r²SCAN gives LaRhCd (space group P-62m) a D_calc of 8.56 g/cc, a formation energy with respect to competing phases of 28 meV/atom, an E_coh per atom of 4.11 eV atom⁻¹ and a total density of states (TDOS) at E_F of 0.51 per eV per atom. r²SCAN predicts that baddeleyite-type niobium oxynitride has a D_calc of 6.35 g/cc and a formation energy with respect to competing phases of -68 meV/atom. r²SCAN predicts that Rb4BrF3 (space group R-3m, #166) has a D_calc of 3.80 g/cc and an E_coh per atom of 3.48 eV atom⁻¹. r²SCAN predicts that BaLaAlO4 (space group I4mm) has a D_calc of 6.42 g/cc and a formation energy with respect to competing phases of 79 meV/atom. r2SCAN+rVV10 predicts that Y10C4I11 (space group C2/m) has a D_calc of 5.46 g/cc, a formation energy with respect to competing phases of 1 meV/atom, an E_coh per atom of 4.87 eV atom⁻¹ and a total density of states (TDOS) at E_F of 0.28 per eV per atom. r²SCAN predicts that La2MgSi3O10 (space group P-1, #2) has a D_calc of 4.89 g/cc, a formation energy with respect to competing phases of 84 meV/atom and an E_coh per atom of 6.52 eV atom⁻¹. r²SCAN predicts that β-dichromium nitride (space group P-31m, #162) (without spin polarization) has a D_calc of 6.90 g/cc, an E_coh per atom of 4.17 eV atom⁻¹ and a total density of states (TDOS) at E_F of 0.96 per eV per atom. Measurements on Cr2N (hexagonal, P-31m) find a density of 6.51 g/cm³ (theoretical density) and a cohesive energy of 4.78 eV per atom (atomization enthalpy at 298 K, thermochemical cycle). r2SCAN+rVV10 gives LaIr2Al2B (space group P4/mmm) a D_calc of 9.73 g/cc, an E_coh per atom of 6.25 eV atom⁻¹ and a total density of states (TDOS) at E_F of 0.491 per eV per atom. r²SCAN gives scheelite-type sodium cerium molybdate (space group I-4, #82) a D_calc of 4.93 g/cc, a formation energy with respect to competing phases of -44 meV/atom and an E_coh per atom of 5.86 eV atom⁻¹. r²SCAN gives CsLu2F7 (space group Cmmm, #65) a D_calc of 6.07 g/cc, a formation energy with respect to competing phases of -2 meV/atom and an E_coh per atom of 5.69 eV atom⁻¹. r²SCAN predicts that SrMn2N2 (space group P-3m1, #164) has a D_calc of 5.41 g/cc, a formation energy with respect to competing phases of 55 meV/atom and an E_coh per atom of 4.22 eV atom⁻¹. r2SCAN+rVV10 predicts that Be(N3)Cl (space group P21/m) has a D_calc of 2.01 g/cc and an E_coh per atom of 4.37 eV atom⁻¹. PBE predicts that CrAsS (space group Pmn21) has a D_calc of 5.00 g/cc, a formation energy with respect to competing phases of 95 meV/atom, an E_coh per atom of 3.74 eV atom⁻¹ and a total density of states (TDOS) at E_F of 0.08 per eV per atom. r²SCAN predicts that BiScO2S (space group P3m1) has a D_calc of 6.62 g/cc, a formation energy with respect to competing phases of 206 meV/atom and an E_coh per atom of 5.08 eV atom⁻¹. r²SCAN gives Cs3AgFeO4 (space group C2/c, #15) a D_calc of 5.29 g/cc and an E_coh per atom of 3.63 eV atom⁻¹. PBEsol predicts that beta1-trinickel silicide has a D_calc of 8.174 g/cc, an avg. NN distance r_NN of 2.448 angstrom, a cell parameter a of 3.462 angstrom and a mean distance between the silicon site and the 12 closest atoms of 2.448 angstrom. When it is measured, the density is 7.91 g/cm³ (X-ray) and a = 3.506 Å (β1, AuCu3 type).